Calculated properties

r2SCAN meta-GGA run on Pa2H5 (Ibam, no. 72) finished: interband contribution to ε2 at 3 eV = 7.5, interband contribution to ε2 at 5 eV = 9.1
r2SCAN meta-GGA run on Sc2NbRh5B2 (P4/mbm, no. 127) finished: interband contribution to ε2 at 0.5 eV = 37, interband contribution to ε2 at 0.75 eV = 31, interband contribution to ε2 at 1 eV = 29, interband contribution to ε2 at 1.25 eV = 23, interband contribution to ε2 at 1.5 eV = 21, interband contribution to ε2 at 2 eV = 22